PBEsol+D4+SOC run on Sr2SeF2 (No. 139) finished: volume of the conventional unit cell = 197.9 Å³, number of formula units Z = 2, volume per atom = 19.79 Å³
r2SCAN run on La3NiIr2Zn3 (P-62m) finished: cell volume = 184.6 Å³, number of atoms in the cell = 9, volume per atom = 20.51 Å³
r²SCAN+rVV10 run on Ni2In (No. 227) finished: volume of the conventional unit cell (24 atoms) = 321.6 Å³
PBEsol run on VO2F (No. 123) finished: unit cell volume (4 atoms) = 50.15 Å³